DFT results

1. NaUO2(BO3) (space group Pbcm, orthorhombic): r²SCAN mean atoms-in-molecules (AIM) charge on Na 0.91 e, mean atoms-in-molecules (AIM) charge on U 3.08 e, mean atoms-in-molecules (AIM) charge on B 2.42 e, mean atoms-in-molecules (AIM) charge on O -1.28 e
2. YSc4Ru5 intermetallic (space group P4/mmm, tetragonal): r²SCAN electric field gradient (EFG) Vzz at yttrium nuclei -4.22 ×10²¹ V/m², Y quadrupolar asymmetry parameter ηQ 0.00
3. RbAg3S2 (space group C2/m): r²SCAN upper limit of the phonon spectrum 275 cm-1, arithmetic mean of the phonon frequencies 116 cm-1, Debye characteristic temperature from the first moment of the phonon spectrum 222 K, widest phononic band gap 37 cm-1, ZPE 21.5 meV per atom, constant-volume specific heat (Cv, 298 K) 0.305 J/g·K
4. vanadium tin germanide (V6SnGe) (space group Pm-3, cubic): HISS (remark: doubtful: the cells may be in different spin or electronic states, so their differences needn't come from the stated change) D(E) averaged from about 0.2 eV below to about 0.2 eV above EF 0.668 states/eV per atom
5. ZrSiO4 (space group I41/amd, tetragonal), (Va(O) + La(Zr)) complex: HSE pair binding energy for La(Zr) (q = 0) + Va(O) (q = +2) ⇌ (La(Zr)-Va(O)) (q = +2) (positive if bound) 0.83 eV, pair binding energy for La(Zr) (q = -1) + Va(O) (q = +2) ⇌ (La(Zr)-Va(O)) (q = +1) (positive if bound) 1.18 eV, pair binding energy for La(Zr) (q = -1) + Va(O) (q = 0) ⇌ (La(Zr)-Va(O)) (q = -1) (positive if bound) 0.55 eV, pair binding energy for La(Zr) (q = -1) + Va(O) (q = -1) ⇌ (La(Zr)-Va(O)) (q = -2) (positive if bound) 0.20 eV
6. Rb3Sc3TeSe5 (space group Cm, monoclinic): r²SCAN volume per atom 28.7 Å³/atom
7. Tl2PbFeBr6 (space group P-1): r2SCAN+U+rVV10 total magnetic moment per atom 0.00 μ_B/atom
8. bridgmanite (MgSiO3) (space group Pnma), holes: r2SCAN + SOC thermopower at 900 K for a doping level of 1e+18 cm⁻³ 877 μV K⁻¹, thermopower at 900 K for a doping level of 1e+19 cm⁻³ 679 μV K⁻¹, thermopower at 900 K for a doping level of 1e+20 cm⁻³ 481 μV K⁻¹, thermopower at 900 K for a doping level of 1e+21 cm⁻³ 287 μV K⁻¹
9. Dy4RhCd (space group F-43m): r²SCAN bulk modulus 64 GPa
10. ML ZrS2/Td-WTe2 interface: r2SCAN+rVV10 Wad (unrelaxed) 0.252 J/m², interlayer distance 3.33 angstrom, work function Φ of the contact 4.70 eV, shift of the vacuum level caused by the 2D overlayer 0.616 eV
11. NbZr3CN3 (space group Pmm2): PET-OMat-S (machine-learned potential) (remark: without LO-TO splitting) highest-frequency Γ mode without LO–TO splitting 593 cm-1
12. ScPtAuCu intermetallic (space group Pmmm, orthorhombic), +2.25% biaxial strain in the (001) plane: MS1 calculated energy gap 0.00 eV
13. potassium calcium chloride (K4CaCl6) (space group R-3c, rhombohedral): HSE calculated energy gap 6.59 eV
14. Sr2Mg2PdPtSi4 (space group C222), +2.25% biaxial strain in the (100) plane, other dimensions held: r2SCAN+SOC D(E) averaged from about 0.2 eV below to about 0.2 eV above EF 0.317 states/eV per atom, energy relative to the unstrained structure 12.29 meV per atom, average in-plane stress (σxx + σyy)/2 (tensile > 0) 4.236 GPa
15. C7H9Cl4Hg2NO (space group P-1, triclinic), (100)-oriented surface, top layer H, then Cl, O, H, Cl, C, H and HgC3H3, from the bulk band edges: r2SCAN+rVV10 surface IP 7.49 eV
16. beta-Sr2SiO4, at 300 K: r²SCAN size of cubic forces relative to harmonic forces in per cent for classical thermal motion 15, percentage of the inverse lifetime of heat-carrying phonons due to four-phonon collisions 12, wave-like tunneling share of κL in percent 24